Ti$_2$NbC$_2$Si (P$\bar{6}$m2) by PBEsol → elastic constant C33 343.3 GPa, elastic constant C44 168.5 GPa, Poisson's ratio (Hill average) 0.266, longitudinal speed of sound in a polycrystal 8.166 km/s, transverse speed of sound in a polycrystal 4.612 km/s, elastic Debye temperature 666.4 K